Ga2AlN3 (space group P3m1), +1% biaxial strain in the (0001) plane | PBEsol | bulk elastic modulus: 181 GPa
tetragonal GeO (space group P4/nmm, No. 129), two-dimensional crystal, 5 layers thick | r2SCAN+rVV10 | cleavage energy: 0.66 J m-2
cubic K<sub>2</sub>TeCl<sub>6</sub>, gap: HSE06, wavelength: 589, thickness: 500 | r2SCAN+rVV10 with independent particles and HSE06's gap, at 589 nm | n(589 nm): 2.11 | birefringence (λ = 589 nm): 0.000
tetragonal Ti<sub>2</sub>W (space group I4/mmm, No. 139) | BEEF-vdW | ρ<sub>calc</sub>: 9.29 g/cc | D(E<sub>F</sub>): 1.82 per eV per atom